DFT results

[DFT-r2SCAN] LuBiP2O8 [No. 154]: volume of the unit cell (Z = 3) = 518.4 Å³, volume per atom = 14.40 Å³
[PET-OMAD-S (machine-learned potential)] Zn2MgSe2Te [No. 8]: volume of the unit cell = 306.2 Å³, number of atoms in the cell = 12, volume per atom = 25.52 Å³
[LAK] half-Heusler FeNbSb: volume of the unit cell (Z = 4) = 216.2 Å³
[optB88-vdW] Mo [Im-3m]: volume of the unit cell = 31.74 Å³, number of atoms in the cell = 2, volume per atom = 15.87 Å³
[PET-OMat-S (machine-learned potential)] Cu4MgCaSr2Sb4 [No. 12]: volume of the unit cell = 570.8 Å³, number of atoms in the cell = 24
[DFT-r2SCAN] RhNiMg [No. 74]: volume of the unit cell (12 atoms) = 170.9 Å³, volume per atom = 14.24 Å³
[DFT-HSE06] CrMgF5 [No. 15]: volume of the unit cell (28 atoms) = 337.6 Å³, volume per atom = 12.06 Å³
[DFT-r2SCAN] CuPd2 [No. 139]: volume of the unit cell = 82.92 Å³, number of atoms in the cell = 6